Computed values

GGA-PBEsol run on zinc-blende Si₀.₅Sn₀.₅ finished: calculated Eg (direct) = 0.649 eV
DD-r2SCANH run on ordered Cs₀.₂₅K₀.₇₅H (space group I4/mmm), pressurized to 4.5 GPa finished: calculated Eg (direct) = 4.827 eV
HLE17 run on Sr₂HfPbO₆ (space group R3) finished: calculated Eg (direct) = 2.710 eV
HSE06 run on HgMgSe2 (space group Pmc21), +3.6% biaxial strain in the (001) plane finished: calculated Eg (direct) = 1.382 eV, elastic strain energy = 18.20 meV/atom, ⟨σ∥⟩ (tension positive) = 2.808 GPa